We ran r2SCAN on Ag2Ga5Al5 (space group C2/m) (remark: elastically unstable) and found that its elastic constant (C46) is -8.5 GPa.